Compound & Space group & System & Theory & Remark & Result \\
\hline
Sc6Ag5Sn & Immm & - & DFT (r2SCAN) & - & C44 50.4 GPa; C55 13.0 GPa; C66 52.9 GPa \\
Cs$_{2}$Th$_{2}$Se$_{5}$ & Cmce, no. 64 & - & r²SCAN+rVV10 & - & electric field gradient V$_{zz}$ at Cs -9.04 ×10²¹ V/m²; electric field gradient asymmetry η at the cesium nucleus 0.52; Cs quadrupolar coupling constant C$_{Q}$ (absolute value) 0.749 MHz; highest nuclear quadrupole resonance frequency of cesium 0.156 MHz; electric field gradient V$_{zz}$ at Th -7.13 ×10²¹ V/m²; electric field gradient asymmetry η at the thorium nucleus 0.30 \\
Ba3Rh4Ga4 & I-43m & - & DFT (r2SCAN) & - & incompressibility 81 GPa \\
RaCeO$_{3}$ & Imma, no. 74 & - & r²SCAN shifted to the HSE06 gap & - & RI (long-wavelength limit) 2.07; ε$_{∞}$ 4.28; 589 nm refractive index 2.13; birefringence in the long-wavelength limit 0.015; 589 nm birefringence 0.017; Abbe value 26 \\
Ba$_{2}$ZnSi$_{2}$O$_{7}$ & C2/c, no. 15 & negative charge carriers (e⁻) & r²SCAN+SOC & - & Seebeck coefficient S at T = 300 K and doping concentration 1e+18 cm⁻³ -385 μV/K; Seebeck coefficient S at T = 300 K and doping concentration 1e+19 cm⁻³ -196 μV/K; Seebeck coefficient S at T = 300 K and doping concentration 1e+20 cm⁻³ -60 μV/K \\
GeMn₂NY & Cmcm, #63 & - & DFT (r2SCAN) & - & C44 80.9 GPa; C55 75.3 GPa; C66 67.1 GPa \\
CsKCd$_{2}$BiSb & P3m1, no. 156 & - & r²SCAN+rVV10 & - & percentage of solar radiation absorbed by an opaque slab 65 %; luminous transmittance of a 10 nm thick film 36 %; spectral extent of optical hyperbolicity 0.00 eV; average interband ε₂ between 800 and 2500 nm 5.7 \\
ZrIr4Sn6 & I-42m & (001) surface, 14.4 Å film & DFT-PBEsol & - & workfunction 4.61 eV \\
Mg$_{2}$CdZnTe$_{4}$ & Cm, no. 8 & - & GW (G₀W₀@PBEsol) & - & calculated direct gap E$_{g}$,dir 2.321 eV \\
SrBi$_{4}$S$_{7}$ & Cm, no. 8 & - & r²SCAN+rVV10 & - & Bi–S nearest-neighbor distance 2.66 Å; Sr–S nearest-neighbor distance 2.94 Å \\
PtIn$_{2}$(111) [Fm$\bar{3}$m] on Rb$_{2}$O(111) [Fm$\bar{3}$m], coincidence cell 3 & - & - & r²SCAN+rVV10 & this method failed a lab check: work of separation & work of interfacial separation 0.428 J m⁻² \\
I41/amd WB(001) on I4/mmm Pa(101) & - & - & r²SCAN+rVV10 & - & work of interfacial separation 4.27 J m⁻²; closest atomic contact across the interface 2.46 Å; contact potential difference (CPD) 1.04 eV \\
MoWAl & Cmcm, no. 63 & - & hybrid DFT (HSE06) & - & formation energy from the elements -0.03 eV per atom \\
GeHf₂Se₈Zr & Cmmm, #65 & - & DFT (r2SCAN) & - & formation energy from the elements -1.03 eV per atom \\
Pd$_{8}$AuSb$_{2}$ & C2/m, no. 12 & - & DFT (r2SCAN) & - & mean Pd Bader volume 16.1 Å^3; mean Au Bader volume 18.5 Å^3; mean Sb Bader volume 16.9 Å^3 \\
Li3CrCl6 & R-3 & - & r²SCAN+U & - & absolute difference between majority- and minority-spin VBM energies 0.14 eV; E$_{CBM}$(opposite spin) − E$_{CBM}$ 1.31 eV \\
CaS$_{2}$ & I4/mcm, no. 140 & - & DD-PBE0 & - & calculated direct gap E$_{g}$,dir 3.147 eV \\
Ca$_{2}$As$_{2}$O$_{7}$ & C2, no. 5 & - & DFT (r2SCAN) & - & net magnetic moment μ 0.00 μ_B/atom \\
MgSc2SiN4 & P21/m & - & DFT (r2SCAN) & - & calculated band gap 1.67 eV \\
Y3Mg3Au2Al & P-62m & - & DFT (r2SCAN) & - & electric field gradient V$_{zz}$ at Al 0.93 ×10²¹ V/m²; electric field gradient asymmetry η at the aluminum nucleus 0.00; Al quadrupolar coupling constant C$_{Q}$ (absolute value) 3.30 MHz; highest nuclear quadrupole resonance frequency of aluminum 0.990 MHz \\
CsFeO$_{2}$ & P2$_{1}$/c, no. 14 & - & r²SCAN+U & - & incompressibility 41 GPa \\
MgHg4STe4 & Imm2 & -3% uniaxial strain along [001] & HISS & - & calculated band gap 0.69 eV \\
ordered Zn$_{0.5}$Mg$_{0.5}$S & P4/mmm, no. 123 & - & r²SCAN+D4 & - & calculated direct gap E$_{g}$,dir 1.437 eV \\
Li(NH$_{3}$)$_{2}$NH$_{2}$ & C222$_{1}$, no. 20 & - & r²SCAN+rVV10 & - & m$_{e}$* 0.49 m0 \\